Task: estimate the DFT (LDA) result for TcO3 (space group Pm-3m).
Answer: unit cell volume (4 atoms) 50.83 Å³

Q: What does RPBE give for LaYSc2O6 (space group R3)?
A: The unit cell volume (hexagonal axes, Z = 3) is 454.1 Å³.

Task: estimate the GFN1-xTB (tight binding) result for Ge2Si2C (space group R3m).
Answer: unit cell volume (hexagonal axes) 553.3 Å³ and number of formula units Z 6

Q: What does DFT-PBE give for Si-I?
A: The unit-cell volume (8 atoms) is 164.2 Å³ and the volume per atom is 20.52 Å³.

Q: What does r²SCANh give for Pb2Bi2Ti4O13 (space group Imm2)?
A: The unit cell volume is 540.5 Å³, the number of formula units Z is 2 and the volume per atom is 12.87 Å³.

Q: What does DFT (r2SCAN) give for Ba3Al2Si2 (space group Immm)?
A: The unit-cell volume (14 atoms) is 442.5 Å³.

Q: What does DFT-PBE give for Nb3Sb2Te5 (space group I-43m)?
A: The cell volume is 973.2 Å³ and the number of formula units Z is 4.

Task: estimate the r²SCAN+rVV10 result for La3Te4 (space group I-43d).
Answer: volume of the conventional unit cell (Z = 4) 900.8 Å³ and volume per atom 32.17 Å³

Task: estimate the DFT (r2SCAN) result for TiCuSn4 (space group P4/mcc).
Answer: unit cell volume 255.0 Å³ and number of atoms in the cell 12

Task: estimate the DFT-PBEsol result for LaZnP (space group P6_3/mmc).
Answer: cell volume (6 atoms) 121.0 Å³ and volume per atom 20.16 Å³

Q: What does r²SCAN+rVV10 give for Ge4TeSe3 (space group Pmn2_1)?
A: The conventional cell volume is 387.2 Å³, the number of formula units Z is 2 and the volume per atom is 24.20 Å³.

Q: What does DFT (r2SCAN) give for B3PAsSb (space group Cm)?
A: The volume of the conventional unit cell (12 atoms) is 171.4 Å³ and the volume per atom is 14.28 Å³.

Q: What does PET-OMat-S (machine-learned potential) give for GdIr3 (space group R-3m)?
A: The volume of the unit cell (hexagonal axes, Z = 9) is 647.8 Å³.

Q: What does DFT-PBEsol give for MoW6Al (space group R-3m)?
A: The conventional cell volume (hexagonal axes, 24 atoms) is 371.7 Å³.

Q: What does PET-MAD-S 1.6 (machine-learned potential) give for TaN (space group P6_3mc)?
A: The unit-cell volume is 51.41 Å³, the number of atoms in the cell is 4 and the volume per atom is 12.85 Å³.

Q: What does DFT-PBEsol give for Cs2SiTe4 (space group P-1)?
A: The unit cell volume (14 atoms) is 590.1 Å³ and the volume per atom is 42.15 Å³.